crystal; symmetry; method; total spin moment [μB/formula unit]
CsSc13Hf2Se12S12; P2/m, no. 10; r²SCAN+rVV10; 0.00